Simulation summary

Formula  Space group  Functional  Result
tetragonal Sc4Lu  I4/mmm  PET-OMat-S (machine-learned potential)  unit cell volume 255.8 Å³; number of formula units Z 2; volume per atom 25.58 Å³
tetragonal Pt2RhCr  P4/mmm  DFT (r2SCAN)  cell volume 57.32 Å³; number of atoms in the cell 4
orthorhombic SnTiO4  Pnc2  PET-OMat-S (machine-learned potential)  unit cell volume (Z = 2) 138.2 Å³
monoclinic WNbTaSe5S  Cm  PBE+D3(BJ)  volume of the conventional unit cell (Z = 2) 364.8 Å³; volume per atom 20.27 Å³
trigonal ordered Al0.75Ga0.25As0.5Sb0.5  P3m1  DFT (r2SCAN)  unit-cell volume (16 atoms) 416.6 Å³
Ca2ZnNi2  Immm  HSEsol  unit cell volume (10 atoms) 186.5 Å³
rhombohedral In2Pt2Mg3  R-3m  MACE-MPA-0 (machine-learned potential)  unit cell volume (hexagonal axes, 21 atoms) 412.5 Å³
tetragonal GaRu2Hf3  P4/mmm  HISS  unit-cell volume 103.2 Å³; number of atoms in the cell 6; volume per atom 17.20 Å³